DFT results

compound	space group	functional	reflectance (450 nm) [%]	reflectance (550 nm) [%]	reflectance (633 nm) [%]	reflectance (650 nm) [%]
InGa4	Fmmm	r²SCAN	92	91	90	91